1. anatase-type zirconia: r²SCAN unit cell volume (Z = 4) 172.4 Å³
2. Pd3P2S8 (P-3m1): r2SCAN+rVV10 unit cell volume (13 atoms) 296.5 Å³, volume per atom 22.81 Å³
3. tetragonal Ti2W2GeSi7 (P4mm, No. 99): r²SCAN unit cell volume (12 atoms) 166.7 Å³, volume per atom 13.89 Å³
4. orthorhombic Zr2GeSiO8 (Pmmm, No. 47): rigid-ion Morse (force field) unit cell volume 129.5 Å³, number of atoms in the cell 12
5. tetragonal SnMg2SiN4 (I-4, No. 82): GGA-PBE unit cell volume (16 atoms) 199.9 Å³, volume per atom 12.49 Å³
6. rhombohedral RuH3 (R-3c, No. 167): MACE-MPA-0 (machine-learned potential) (remark: doubtful: it relaxed to a cell whose proportions differ from the given one's by over 8%) unit cell volume (hexagonal axes) 158.9 Å³, number of atoms in the cell 24
7. cubic CuTcTi2 (Fm-3m, No. 225): r²SCAN unit cell volume 232.0 Å³, number of formula units Z 4
8. orthorhombic scandium oxysulfide (Immm, No. 71): GGA-PBEsol unit cell volume 153.9 Å³, number of atoms in the cell 10
9. monoclinic CsC3N3Se3 (C2/c, No. 15): r2SCAN+rVV10 unit cell volume (Z = 4) 903.2 Å³
10. orthorhombic tungsten disilicide (Cccm, No. 66): r²SCAN unit cell volume (Z = 8) 321.1 Å³
11. orthorhombic MoVSi2 (Pmmm, No. 47): GGA-PBE unit cell volume 55.00 Å³, number of atoms in the cell 4
12. tetragonal ordered IrGa0.2Al0.8 (P4/mmm, No. 123): r²SCAN unit cell volume (10 atoms) 134.9 Å³
13. tetragonal CoLa2O4 (I4/mmm, No. 139): HSE unit cell volume 203.0 Å³, number of atoms in the cell 14
14. triclinic In2Mg2Ag2TeSe5 (P1, No. 1): HISS+SOC unit cell volume (12 atoms) 340.0 Å³
15. Sr12Co6Si11O39(CO3) (P1): r2SCAN+U unit cell volume (72 atoms) 997.9 Å³
16. monoclinic SnK2AsH (P2_1/m, No. 11): r2SCAN+rVV10 unit cell volume (10 atoms) 281.4 Å³, volume per atom 28.14 Å³
17. rhombohedral Nb2Ca3O8 (R-3m, No. 166): r²SCAN unit cell volume (hexagonal axes, Z = 3) 564.2 Å³
18. rhombohedral Ni5Li3O8 (R-3m, No. 166): r2SCAN+U unit cell volume (hexagonal axes, Z = 3) 413.8 Å³, volume per atom 8.620 Å³
19. monoclinic NbTaS4 (Pm, No. 6): r2SCAN+rVV10 unit cell volume 118.3 Å³, number of formula units Z 1
20. trigonal CdMgSSe (P3m1, No. 156): WC unit cell volume 101.8 Å³, number of formula units Z 1
21. monoclinic AgPS3 (C2/m, No. 12): r²SCAN unit cell volume 445.4 Å³, number of atoms in the cell 20
22. rhombohedral AlCu3Ni3Rh (R3m, No. 160): HSE unit cell volume (hexagonal axes) 282.5 Å³, number of atoms in the cell 24
23. monoclinic NiCoSb6 (C2/m, No. 12): r²SCAN unit cell volume 758.7 Å³, number of formula units Z 4
24. orthorhombic SnSrC (Ama2, No. 40): r²SCAN unit cell volume 3645 Å³, number of formula units Z 48